{"formula": "ordered AlP₀.₅Sb₀.₅", "sg": "#160", "case": "under biaxial strain of -3% in the (10-10) plane", "xc": "r²SCAN+rVV10", "energy relative to the unstrained cell [meV/atom]": 20.72, "mean in-plane stress, positive in tension [GPa]": -4.602}
{"formula": "AgCuPS₄", "sg": "#82", "case": "(001) biaxial strain, ε∥ = +1.5%, ε⊥ = 0", "xc": "r2SCAN", "energy relative to the unstrained cell [meV/atom]": 2.583, "mean in-plane stress, positive in tension [GPa]": 1.379}
{"formula": "W₂SnS₆", "sg": "#156", "case": "(0001) biaxial strain, ε∥ = -3%, ε⊥ = 0", "xc": "r²SCAN+D3(BJ)", "energy relative to the unstrained cell [meV/atom]": 33.33, "mean in-plane stress, positive in tension [GPa]": -9.583}
{"formula": "B₄P₃N", "sg": "#44", "case": "under biaxial strain of +3% in the (010) plane", "xc": "GFN1-xTB (tight binding)", "energy relative to the unstrained cell [meV/atom]": 46.70, "mean in-plane stress, positive in tension [GPa]": 16.46}